With r2SCAN with HSE06 band edges, we obtain for Ga-site Si in RuGa$_{3}$ (P4$_{2}$/mnm) (Wyckoff 8j, (x, y, z) = (0.35, 0.35, 0.27), defect E$_{f}$ minimized over growth conditions) (remark: further charges may be stable) a ΔH$_{f}$ (E$_{F}$ = E$_{VBM}$ + E$_{g}$/2) of 0.30 eV.
Calculations on N-site C in InGa$_{2}$N$_{3}$ (Cmc2$_{1}$) (4a (0, 0.19, 0.59)) with r2SCAN with HSE06 band edges yield a number of unpaired electrons (q = 0) of 1 and a number of unpaired electrons (q = -1) of 0.00.
With r²SCAN, we obtain for YMg$_{9}$Ag$_{3}$ (C2/m) a plasma frequency ω$_{p}$ of 4.79 eV, an rms band velocity at the Fermi level of 5.93 ×10⁵ m/s, an electrical resistivity times electron MFP of 14.0 ×10⁻¹⁶ Ω m², a minimum plasma energy ħω_p of 4.62 eV, a max. plasma freq. of 5.03 eV and an electrical resistivity times electron mean free path (ρ·λ) for transport along the best axis of 13.4 ×10⁻¹⁶ Ω m².
Calculations on V$_{4}$CrSi$_{3}$ (I4/mcm) with r²SCAN yield a ρλ along the worst axis of 30.7 ×10⁻¹⁶ Ω m².
With r²SCAN, we obtain for Nb$_{2}$RuPd (P4/mmm) a stiffness matrix element C$_{11}$ of 311 GPa, a stiffness matrix element C$_{12}$ of 132 GPa, a stiffness matrix element C$_{13}$ of 174 GPa, a stiffness matrix element C$_{33}$ of 331 GPa, a stiffness matrix element C$_{44}$ of 96.0 GPa and a stiffness matrix element C$_{66}$ of 36.9 GPa.
With r2SCAN+rVV10, we obtain for Rb3Mg2PuBr9 (P-3m1) a cell volume per atom of 32.9 Å^3/atom.
Calculations on the (0001) surface plane of Au$_{2}$Al$_{2}$Sn (P6$_{3}$/mmc) (terminated by half a layer of Sn over Au) with r²SCAN yield a tensile surface stress τ averaged over in-plane directions of -0.1 N/m.
With PBEsol+DMFT at 600 K with U = 7.4 eV and a fixed double counting, paramagnetic, we obtain for Fe2B3 (Cmcm) (u: 7.4, double counting: fixed, bands: pbesol, kelvin: 600) a DMFT spectral gap in the paramagnetic state of 0.0 eV, a DMFT mass renormalization of 2.06, a Sommerfeld parameter γ per f.u. in dynamical mean-field theory (DMFT) of 29.4 mJ/(mol K²), a largest long-time local moment (z component, paramagnetic DMFT) of 0.81 μ_B and a largest unscreened (instantaneous) local moment along one axis within DMFT of 1.87 μ_B.
With r²SCAN, we obtain for V$_{3}$FeAs$_{4}$ (Pm) a distance between the nearest iron and arsenic atoms of 2.45 angstrom and a distance between the nearest vanadium and arsenic atoms of 2.46 angstrom.
Calculations on Nb$_{2}$Ni$_{4}$Al$_{3}$Ge$_{3}$ (I4/mmm) (under 20 GPa) with PBEsol yield an electronic density of states near the Fermi level (within about 0.4 eV) of 0.333 states/eV per atom.
Experiment gives BeCl2 (phase not stated) a density of 1.89 g/cm³. Calculations on β-BeCl$_{2}$ with r²SCAN yield a shear elastic modulus of 8.9 GPa, a Young's modulus (Y) of 20.6 GPa, a Poisson's ratio (μ) of 0.16, a crystal density of 2.00 g/cm³, a B of 9.3 GPa and an A^U of 0.87.
With HSE06+SOC, we obtain for electrons in the conduction band of BaCa$_{2}$Te$_{3}$ (P$\bar{3}$m1) a maximum PF/τ at 300 K of 10 ×10¹⁰ W/(m K² s), a maximum PF/τ at 600 K of 27 ×10¹⁰ W/(m K² s) and a maximum PF/τ at 900 K of 47 ×10¹⁰ W/(m K² s).